Calculations on RbNa2P (space group Pmmn) (on the lattice of CsNa2P) with PET-OMAD-S (machine-learned potential) yield a softest optical mode frequency at q = 0 (negative if unstable) of 50.34 cm⁻¹. Calculations on CsI₂ (space group C2/m) (+6.75% shear strain between [010] and [100]) with GGA-PBEsol yield a softest optical mode frequency at q = 0 (negative if unstable) of 11.19 cm⁻¹, a mean clamped-ion dielectric constant of 4.612 and a n_∞ (orientational average) of 2.147. Calculations on As₄Ga₃In₂N (space group R3m) (+2% biaxial strain in the (0001) plane) with r²SCAN yield a softest optical mode frequency at q = 0 (negative if unstable) of 37.36 cm⁻¹. With r²SCAN, we obtain for CdS₅Se₃Zn₇ (space group P3m1) a softest optical mode frequency at q = 0 (negative if unstable) of 25.67 cm⁻¹, an average lattice thermal conductivity at room temperature of 7.316 W m-1 K-1, a lattice thermal conductivity perpendicular to the c axis at room temperature of 8.349 W m-1 K-1, a lattice thermal conductivity κ_L along c at room temperature of 5.248 W m-1 K-1 and a mean phonon thermal conductivity κ_ph at room temperature, excluding phonon-isotope scattering of 7.616 W m-1 K-1. With r²SCAN, we obtain for AsGa₆P₅ (space group Pmm2) a softest optical mode frequency at q = 0 (negative if unstable) of 70.67 cm⁻¹, an average lattice thermal conductivity at room temperature of 51.61 W m-1 K-1 and a mean phonon thermal conductivity κ_ph at room temperature, excluding phonon-isotope scattering of 53.94 W m-1 K-1. With rVV10, we obtain for CdPb₃SSe₃ (space group Imm2) a softest optical mode frequency at q = 0 (negative if unstable) of 25.79 cm⁻¹. Calculations on K2TlTaSe4 (space group I-42m) (-3.6% biaxial strain in the (001) plane, other dimensions held) with GGA-PBEsol yield a softest optical mode frequency at q = 0 (negative if unstable) of 43.02 cm⁻¹, a mean clamped-ion dielectric constant of 6.222, a n_∞ (orientational average) of 2.494 and a Δn (n_e − n_o) of 0.434. Calculations on Zn6STe5 (space group C222) with GGA-PBEsol yield a softest optical mode frequency at q = 0 (negative if unstable) of 50.56 cm⁻¹. With HSE, we obtain for BiGeV (space group I4mm) a softest optical mode frequency at q = 0 (negative if unstable) of 72.71 cm⁻¹. With r²SCAN, we obtain for N₃Na (space group I4/mcm) a softest optical mode frequency at q = 0 (negative if unstable) of 126.0 cm⁻¹, a mean clamped-ion dielectric constant of 2.704, a n_∞ (orientational average) of 1.645 and a Δn (n_e − n_o) of -0.295. Experimentally, N3Na (R-3m) has an electronic permittivity of 2.2, a refractive index of 1.38 (in the basal plane) and a size of the birefringence of 0.36 (at 589 nm). Calculations on AlNbNi (space group F4̄3m) with MACE-MPA-0 (machine-learned potential) yield a softest optical mode frequency at q = 0 (negative if unstable) of 189.8 cm⁻¹. With SevenNet-0 (machine-learned potential), we obtain for HfMoPtZr (space group P4mm) a softest optical mode frequency at q = 0 (negative if unstable) of 64.17 cm⁻¹. Calculations on GeIn₂Ni₃ (space group P6/mmm) (-1.6% biaxial strain in the (11-20) plane) with HSE yield a softest optical mode frequency at q = 0 (negative if unstable) of -29.10 cm⁻¹. Calculations on AuBa₂P (space group Fm3̄m) with SOGGA11 yield a softest optical mode frequency at q = 0 (negative if unstable) of 49.28 cm⁻¹ and a Δn (n_e − n_o) of 0.000. Calculations on HfO₆Sn₂ (space group P3̄1m) (+2.4% uniaxial strain along [0001], other dimensions held) with r²SCAN yield a softest optical mode frequency at q = 0 (negative if unstable) of 108.3 cm⁻¹, a mean clamped-ion dielectric constant of 4.235 and a n_∞ (orientational average) of 2.058. With PET-OMat-S (machine-learned potential), we obtain for FeNb₂PtSn₂ (space group I4̄2d) (+1.5% biaxial strain in the (100) plane) a softest optical mode frequency at q = 0 (negative if unstable) of 86.91 cm⁻¹. With SevenNet-0 (machine-learned potential), we obtain for NbMn8Ru3 (space group P3m1) a softest optical mode frequency at q = 0 (negative if unstable) of 40.60 cm⁻¹. With HSE, we obtain for LiZnSbO4 (space group I-4) a softest optical mode frequency at q = 0 (negative if unstable) of 154.5 cm⁻¹. With PET-MAD-S 1.6 (machine-learned potential), we obtain for AlBaCuZn (space group R3m) a softest optical mode frequency at q = 0 (negative if unstable) of 64.04 cm⁻¹. With DFT-LDA, we obtain for CuI₂Li₄N (space group Immm) a softest optical mode frequency at q = 0 (negative if unstable) of 56.52 cm⁻¹. Calculations on AsCdISr (space group R3̄m) (-1% biaxial strain in the (0001) plane) with HSE06+D3(BJ) yield a softest optical mode frequency at q = 0 (negative if unstable) of 32.39 cm⁻¹. With MACE-MPA-0 (machine-learned potential), we obtain for Bi₂In₄PSb (space group I4̄) (+3% biaxial strain in the (001) plane, other dimensions held) a softest optical mode frequency at q = 0 (negative if unstable) of 37.58 cm⁻¹. Calculations on O₆Pb₃Sn (space group R3̄) with r²SCAN yield a softest optical mode frequency at q = 0 (negative if unstable) of 65.13 cm⁻¹. Calculations on Ba4Mg2Sb3As (space group Cm) with PET-MAD-S 1.6 (machine-learned potential) yield a softest optical mode frequency at q = 0 (negative if unstable) of 50.26 cm⁻¹.